{"formula": "monoclinic Ba2SrGa2As4", "sg": "C2/m, #12", "xc": "r²SCAN+rVV10 shifted to the HSE06 gap", "refractive index in the long-wavelength limit": 3.42, "high-frequency dielectric constant": 11.7, "n at 589 nm": 3.69, "static electronic birefringence": 0.464, "589 nm birefringence": 0.312, "energy at which direct absorption first reaches 1 per micrometre [eV]": 0.51}
{"formula": "orthorhombic VMoAs2", "sg": "Pmc21, #26", "xc": "r²SCAN", "magnitude of the Mo quadrupole coupling constant [MHz]": 3.16, "max. NQR freq. (Mo) [MHz]": 0.934}
{"formula": "Ca3Ge2As4", "sg": "P21/c", "xc": "r²SCAN shifted to the HSE06 gap", "real part of the refractive index at 589 nm with the electric field 17° off the a axis": 3.87, "refractive index at 589 nm for light polarized along b": 3.92, "n(589 nm) at 39° from c": 4.44}
{"formula": "CdInAsS", "sg": "R3m", "xc": "r²SCAN+rVV10", "mean atomic volume [Å³/atom]": 26.7}
{"formula": "orthorhombic Ca2BiO2(AsO4)", "sg": "Cmc21, #36", "case": "temperature: 600 K", "xc": "r²SCAN", "ω at 50% κph accumulation (100 nm grains) [1/cm]": 49, "ω at 90% κph accumulation (100 nm grains) [1/cm]": 360}
{"formula": "tetragonal AgCuIn2Se4", "sg": "I-42m, #121", "xc": "r²SCAN+rVV10", "remark": "may be too low, without LO-TO splitting", "maximum phonon frequency [1/cm]": 230}
{"formula": "triclinic FeTiO3 (iron(II) titanate)", "sg": "P1, #1", "xc": "r²SCAN+U", "average on-site force constant of Fe [N/m]": 147, "average on-site force constant of Ti [N/m]": 367, "average on-site force constant of O [N/m]": 199}
{"formula": "rhombohedral GdCuZn2Cr8S16", "sg": "R3m, #160", "xc": "r²SCAN", "E_f [eV per atom]": -1.10}
{"formula": "BaZn3Sb3", "sg": "R-3", "xc": "r²SCAN+rVV10", "D(EF) [per eV per atom]": 0.33}
{"formula": "triclinic Co3Mn3V2O16", "sg": "P1, #1", "xc": "r²SCAN+U", "E_f [eV per atom]": -1.64}
{"formula": "trigonal V2Mo3Cr4", "sg": "P-3m1, #164", "xc": "r²SCAN", "vanadium 3d occupation number per atom": 3.8, "centre of gravity of the occupied V 3d states with respect to the Fermi energy [eV]": -1.69, "molybdenum 4d occupation number per atom": 5.3, "centre of gravity of the occupied Mo 4d states with respect to the Fermi energy [eV]": -2.61, "chromium 3d occupation number per atom": 5.1, "centre of gravity of the occupied Cr 3d states with respect to the Fermi energy [eV]": -1.89}
{"formula": "ZnHfN2", "sg": "I-42d", "case": "(110) surface, 6.6 Å film", "xc": "PBEsol", "surface ionisation energy [eV]": 3.93}
{"formula": "rhombohedral LiFeHf2O6", "sg": "R3, #146", "xc": "r²SCAN+rVV10", "hole eff. mass (directional harmonic avg.) [m_e]": 3.038, "largest atomic spin magnetic moment [Bohr magnetons]": 4.064}
{"formula": "monoclinic MgPtGa6", "sg": "C2/m, #12", "xc": "r²SCAN", "platinum 5d occupation number per atom": 9.0, "centre of gravity of the occupied Pt 5d states with respect to the Fermi energy [eV]": -4.09, "gallium 4s occupation number per atom": 1.2, "centre of gravity of the occupied Ga 4s states with respect to the Fermi energy [eV]": -6.19, "gallium 4p occupation number per atom": 2.1, "centre of gravity of the occupied Ga 4p states with respect to the Fermi energy [eV]": -3.80}
{"formula": "C26H18Cl2N2Pd", "sg": "P-1", "xc": "r²SCAN+rVV10 shifted to the HSE06 gap", "calculated optical absorption onset relative to Eg [eV]": 0.07, "energy at which direct absorption first reaches 10 per micrometre [eV]": 2.87, "absorption coefficient at 589 nm from direct transitions [per μm]": 0.00, "ideal solar cell efficiency for a 0.5 μm thick absorber with direct absorption only [%]": 10.8}
{"formula": "monoclinic aluminum niobate", "case": "neutral Al vacancy, Al-rich", "xc": "r²SCAN", "unrelaxed formation energy E_f [eV]": 14.52, "ΔM_tot [Bohr magnetons]": 1}
{"formula": "ilmenite-type CoMnO3", "xc": "HSE06", "largest unsigned sphere-projected magnetic moment among manganese sites [Bohr magnetons]": 2.60, "largest unsigned sphere-projected magnetic moment among cobalt sites [Bohr magnetons]": 2.57}
{"formula": "defect chalcopyrite mercury thiogallate", "sg": "I-4, #82", "xc": "r²SCAN", "remark": "without LO-TO splitting", "top zone-centre optical mode [1/cm]": 363}
{"formula": "cubic IrSbTe", "sg": "P213, #198", "case": "holes", "xc": "r²SCAN + SOC", "remark": "The undoped crystal's own electrons and holes change the coefficient by 10 μV/K or more up to 10¹⁸ per cm³ at 900 K, and the second set's often at heavier doping and lower temperature too. Those values hang on the gap, and on giving electrons and holes the same relaxation time. r2SCAN usually makes a gap too narrow. HSE06 gives these bands a gap of 1.22 eV", "peak τ-scaled power factor σS²/τ at 300 K [×10¹⁰ W/(m K² s)]": 31, "peak τ-scaled power factor σS²/τ at 600 K [×10¹⁰ W/(m K² s)]": 64, "peak τ-scaled power factor σS²/τ at 900 K [×10¹⁰ W/(m K² s)]": 79}
{"formula": "orthorhombic Mg2Sn5", "sg": "Pmmn, #59", "xc": "r²SCAN", "tin 5s occupation number per atom": 1.7, "centre of gravity of the occupied Sn 5s states with respect to the Fermi energy [eV]": -6.97, "tin 5p occupation number per atom": 2.8, "centre of gravity of the occupied Sn 5p states with respect to the Fermi energy [eV]": -3.07}
{"formula": "NaRa4CuO4(CO3)2", "sg": "I-42m", "xc": "r²SCAN", "electron density-of-states effective mass [m_e]": 2.9, "effective density of states in the conduction band at 300 K [per cm³]": 1.3e+20, "CB1–CB2 separation [eV]": 3.49, "hole effective mass mh* [m_e]": 2.8, "hole density-of-states effective mass [m_e]": 4.6, "hole effective density of states (Nv) at 300 K [per cm³]": 2.5e+20}
{"formula": "orthorhombic CrO3 (chromium trioxide)", "sg": "Ama2, #40", "case": "Cr vacancy", "xc": "r²SCAN+rVV10 with HSE06 band edges", "no. of unpaired electrons for defect charge +1": 1, "no. of unpaired electrons for defect charge 0": 0.00, "no. of unpaired electrons for defect charge -1": 1, "no. of unpaired electrons for defect charge -2": 2}
{"formula": "Pd2NiSn", "sg": "P4/nmm", "xc": "r²SCAN", "E_f [eV per atom]": -0.34}
{"formula": "Rb2SrPuO4", "sg": "P2/m", "xc": "r²SCAN", "me* at 17° from a [m_e]": 2.2, "electron effective mass along b [m_e]": 6.4, "electron m* at 17° relative to the a–b plane normal [m_e]": 8.2}
{"formula": "monoclinic ordered GaP0.6As0.4", "sg": "C2, #5", "xc": "MACE-MPA-0 (machine-learned potential)", "mean atomic volume [Å³/atom]": 21.9}
{"formula": "CaYb(CN2)I2", "sg": "Cm", "xc": "r²SCAN+rVV10", "E_f [eV per atom]": -1.34}
{"formula": "Y2AgZn3Ga4", "sg": "P-4m2", "xc": "r²SCAN", "plasma energy ħω_p [eV]": 4.99, "RMS Fermi velocity [×10⁵ m/s]": 7.52, "electrical resistivity times electron MFP [×10⁻¹⁶ Ω m²]": 15.7, "smallest principal plasma frequency [eV]": 4.71, "ħω_p (max) [eV]": 5.12, "ρ × λ (best axis) [×10⁻¹⁶ Ω m²]": 14.8}
{"formula": "cubic HfOS (hafnium oxysulfide)", "sg": "P213, #198", "case": "S vacancy", "xc": "r²SCAN with HSE06 band edges", "remark": "further charges may be stable", "no-phonon line energy for hole trapping by the defect in charge state +1 [eV]": 2.27, "relaxation energy E_rel (hole capture, initial charge +1) [eV]": 0.83, "average vibrational quantum for hole capture by a center of charge +1 [meV]": 39, "lower bound to the Huang-Rhys S factor for hole capture at a centre in charge state +1": 21.0, "classical activation energy for non-radiative capture of a hole by the defect with charge +1 [eV]": 0.63, "luminescence peak if a centre of charge +1 captures a hole radiatively [eV]": 1.44}
{"formula": "monoclinic Sr3Cr2O8", "sg": "C2, #5", "xc": "r²SCAN+U shifted to the HSE06 gap", "real part of the refractive index at 589 nm with the electric field 5° off the a axis": 2.14, "refractive index at 589 nm for light polarized along b": 2.25, "index of refraction at 589 nm almost perpendicular to the ab-plane": 2.28}
{"formula": "monoclinic C26H20N2O4Se4", "sg": "C2/c, #15", "case": "at the lattice parameters of C26H20N2O4S4", "xc": "HSE06+D3(BJ)", "calculated band-gap energy [eV]": 1.45}
{"formula": "cubic ordered Ta0.5Nb0.5Tc", "sg": "Fm-3m, #225", "xc": "r²SCAN", "energy released on N2 uptake [eV per molecule]": 3.66, "N2 uptake by weight in the first reaction step [%]": 3.0}
{"formula": "hexagonal TbIr3B2", "sg": "P6/mmm, #191", "xc": "r²SCAN", "(1/ρ)(dρ/dT) at 300 K [% per K]": 0.36, "electrical resistivity at 77 K [μΩ·cm]": 9.8, "lowest 8 nm nanowire resistivity among the three axes at 300 K [μΩ·cm]": 34, "300 K current-weighted mean free path of conduction electrons [nm]": 4.5, "Drude lifetime τD at T = 300 K [fs]": 5.3, "κe (Wiedemann–Franz, 300 K) [W/(m K)]": 15}